First-principles data

crystal	symmetry	functional	remark	result
Re4Se5Te3	P3m1	r2SCAN+D3(BJ)	-	unit cell volume 271.9 Å³; number of formula units Z 1; volume per atom 22.66 Å³
Cd3Ca2As3	P4mm	SevenNet-0 (machine-learned potential)	doubtful: it relaxed to a cell whose proportions differ from the given one's by over 8%	unit cell volume 190.6 Å³; number of formula units Z 1